CaCd2ZnSe4 [R3m]; rev-vdW-DF2; cell volume V (hexagonal axes, Z = 3) 694.8 Å³
Fe6Al5 [C2/m]; r2SCAN; volume of the unit cell (Z = 4) 573.3 Å³; volume per atom 13.03 Å³
GeSn6C [P3m1]; LDA; unit cell volume 214.4 Å³; number of atoms in the cell 8
HfNbCSb [P-3m1]; r2SCAN; unit cell volume (8 atoms) 132.6 Å³; volume per atom 16.57 Å³
Cs3La3Te5S [Cm]; PET-OMAD-S (machine-learned potential); volume of the unit cell (Z = 2) 964.5 Å³; volume per atom 40.19 Å³
zincblende SiSn; GFN1-xTB (tight binding); volume of the unit cell (8 atoms) 219.5 Å³
SnZnS2 [R-3m]; r2SCAN; cell volume (hexagonal axes, Z = 3) 242.6 Å³; volume per atom 20.21 Å³
HfIrSb [P-42m]; PET-OMat-S (machine-learned potential); volume of the unit cell 260.5 Å³; number of atoms in the cell 12
Pr6Mn23Bi [Fm-3m]; PBE; unit cell volume 2214 Å³; number of formula units Z 4; volume per atom 18.45 Å³
BSb [F-43m]; LDA; conventional cell volume 139.2 Å³; number of atoms in the cell 8
PuPt [Cmcm]; r2SCAN; volume of the conventional unit cell 185.4 Å³; number of formula units Z 4
Rh2NiCuAl6 [Amm2]; r2SCAN; volume of the conventional unit cell 267.8 Å³; number of atoms in the cell 20; volume per atom 13.39 Å³